Simulation summary

compound  space group  system  functional  result  lab value
NaNiMnO4  P21/m  double counting: following, kelvin: 600  PBEsol+DMFT at 600 K, paramagnetic  E_g (DMFT, paramagnetic) 0.0 eV; largest persistent on-site moment along one axis in the paramagnetic DMFT solution 2.9 μB; maximum DMFT instantaneous local moment √⟨m_z²⟩ 3.10 μB  -
Ni2MnO3  P-3m1  double counting: following, kelvin: 600  PBEsol+DMFT at 600 K, paramagnetic  E_g (DMFT, paramagnetic) 3.8 eV; largest persistent on-site moment along one axis in the paramagnetic DMFT solution 4.8 μB; maximum DMFT instantaneous local moment √⟨m_z²⟩ 4.83 μB  -
monoclinic La₂MgFeO₆  P2₁/c, monoclinic  double counting: following, kelvin: 600  PBEsol+DMFT at 600 K, paramagnetic  E_g (DMFT, paramagnetic) 0.9 eV; largest persistent on-site moment along one axis in the paramagnetic DMFT solution 3.8 μB; maximum DMFT instantaneous local moment √⟨m_z²⟩ 3.94 μB  -
KNa2Ni3O6  C2/m  double counting: following, kelvin: 600  PBEsol+DMFT at 600 K, paramagnetic  E_g (DMFT, paramagnetic) 0.0 eV; largest persistent on-site moment along one axis in the paramagnetic DMFT solution 1.0 μB; maximum DMFT instantaneous local moment √⟨m_z²⟩ 1.35 μB  -
cubic MnO₂  Pa3̄, cubic  double counting: following, kelvin: 600  PBEsol+DMFT at 600 K, paramagnetic  E_g (DMFT, paramagnetic) 3.9 eV; largest persistent on-site moment along one axis in the paramagnetic DMFT solution 4.8 μB; maximum DMFT instantaneous local moment √⟨m_z²⟩ 4.86 μB  MnO2 (β, P42/mnm): band gap = 0.26 eV
CoB2O4  C2/c  double counting: following, kelvin: 600  PBEsol+DMFT at 600 K, paramagnetic  E_g (DMFT, paramagnetic) 5.8 eV; largest persistent on-site moment along one axis in the paramagnetic DMFT solution 2.9 μB; maximum DMFT instantaneous local moment √⟨m_z²⟩ 2.91 μB  -
triclinic Sr₂CoSbO₆  P1̄, triclinic  double counting: following, kelvin: 600  PBEsol+DMFT at 600 K, paramagnetic  E_g (DMFT, paramagnetic) 3.0 eV; largest persistent on-site moment along one axis in the paramagnetic DMFT solution 3.7 μB; maximum DMFT instantaneous local moment √⟨m_z²⟩ 3.73 μB  -
trigonal LiMnAlF₆  P312, trigonal  double counting: following, kelvin: 600  PBEsol+DMFT at 600 K, paramagnetic  E_g (DMFT, paramagnetic) 7.9 eV; largest persistent on-site moment along one axis in the paramagnetic DMFT solution 4.9 μB; maximum DMFT instantaneous local moment √⟨m_z²⟩ 4.94 μB  -
CaCoO2  R-3m  double counting: following, kelvin: 600  PBEsol+DMFT at 600 K, paramagnetic  E_g (DMFT, paramagnetic) 4.4 eV; largest persistent on-site moment along one axis in the paramagnetic DMFT solution 2.9 μB; maximum DMFT instantaneous local moment √⟨m_z²⟩ 2.91 μB  -
monoclinic MnS₂O₇  C2, monoclinic  double counting: following, kelvin: 600  PBEsol+DMFT at 600 K, paramagnetic  E_g (DMFT, paramagnetic) 5.6 eV; largest persistent on-site moment along one axis in the paramagnetic DMFT solution 4.9 μB; maximum DMFT instantaneous local moment √⟨m_z²⟩ 4.88 μB  -
spinel Li₂MnCl₄  -  double counting: following, kelvin: 600  PBEsol+DMFT at 600 K, paramagnetic  E_g (DMFT, paramagnetic) 5.8 eV; largest persistent on-site moment along one axis in the paramagnetic DMFT solution 4.9 μB  -
rhombohedral MnSi(BO₃)₂  R3̄, rhombohedral  double counting: following, kelvin: 600  PBEsol+DMFT at 600 K, paramagnetic  E_g (DMFT, paramagnetic) 6.1 eV; largest persistent on-site moment along one axis in the paramagnetic DMFT solution 4.9 μB; maximum DMFT instantaneous local moment √⟨m_z²⟩ 4.90 μB  -